First-principles data

formula	functional	remark	states at Fermi level [per eV per atom]	bare Sommerfeld coefficient [×10⁻⁴ k_B/K per atom]
amorphous tungsten-nickel (73 at.% W and 27 at.% Ni)	DFT (r2SCAN)	a learned potential made the glass; some cells are partly ordered	0.77	2.2